Simulation summary

[r2SCAN meta-GGA] CdCePt (P-62m): mean Ce Bader volume = 21.2 Å3, mean Pt Bader volume = 27.1 Å3, mean Cd Bader volume = 21.0 Å3
[r2SCAN meta-GGA] Y2Mn12GaGe11 (P6mm): mean Y Bader volume = 14.0 Å3, mean Mn Bader volume = 12.0 Å3, mean Ga Bader volume = 16.0 Å3, mean Ge Bader volume = 17.6 Å3
[r2SCAN meta-GGA] Rh6Ir2Pt (C2/m): mean Rh Bader volume = 13.4 Å3, mean Ir Bader volume = 14.9 Å3, mean Pt Bader volume = 15.8 Å3
[r2SCAN meta-GGA] AlMgZr2 (P4/mmm): mean Mg Bader volume = 6.6 Å3, mean Zr Bader volume = 23.1 Å3, mean Al Bader volume = 29.0 Å3
[r2SCAN meta-GGA] Cm2MoN4 (Fddd): ⟨V_Bader⟩(Cm) = 18.5 Å3, mean Mo Bader volume = 11.7 Å3, mean N Bader volume = 15.1 Å3
[r2SCAN+U] Mo5O16U (P2): mean U Bader volume = 15.3 Å3, mean Mo Bader volume = 9.7 Å3, mean O Bader volume = 14.2 Å3
[r2SCAN meta-GGA] IrPdSnZn (I-4m2): mean Ir Bader volume = 19.9 Å3, mean Pd Bader volume = 16.2 Å3, mean Zn Bader volume = 11.1 Å3, mean Sn Bader volume = 14.9 Å3
[r2SCAN meta-GGA] tetragonal zirconium tetrafluoride: mean Zr Bader volume = 9.2 Å3, mean F Bader volume = 12.6 Å3
[r2SCAN meta-GGA] O4SbTa (Pc): mean Ta Bader volume = 9.5 Å3, mean Sb Bader volume = 16.6 Å3, mean O Bader volume = 13.9 Å3
[r2SCAN meta-GGA] EuK4O9Si3 (Ama2): mean K Bader volume = 19.1 Å3, mean Eu Bader volume = 18.7 Å3, mean Si Bader volume = 2.9 Å3, mean O Bader volume = 17.3 Å3
[r2SCAN meta-GGA] La3Ru2Ga3 (C2/m): mean La Bader volume = 23.5 Å3, mean Ru Bader volume = 21.4 Å3, mean Ga Bader volume = 24.7 Å3
[r2SCAN+U] Cs2NpO6Sr2 (C2/m): mean Cs Bader volume = 34.4 Å3, mean Sr Bader volume = 17.7 Å3, mean Np Bader volume = 14.3 Å3, mean O Bader volume = 17.5 Å3
[r2SCAN meta-GGA] Y4CoRu (C2/c): mean Y Bader volume = 20.2 Å3, mean Co Bader volume = 27.9 Å3, mean Ru Bader volume = 39.5 Å3
[r2SCAN meta-GGA] SrLaY2Fe (P4/mmm): mean Sr Bader volume = 27.1 Å3, mean La Bader volume = 34.9 Å3, mean Y Bader volume = 33.4 Å3, mean Fe Bader volume = 41.9 Å3
[r2SCAN+rVV10] ordered Bi2Te1.5Se1.5 (R3m): mean Bi Bader volume = 25.7 Å3, mean Te Bader volume = 40.6 Å3, mean Se Bader volume = 31.8 Å3
[r2SCAN meta-GGA] Ag2RhSc3 (Cmmm): mean Sc Bader volume = 11.4 Å3, mean Rh Bader volume = 26.6 Å3, mean Ag Bader volume = 25.9 Å3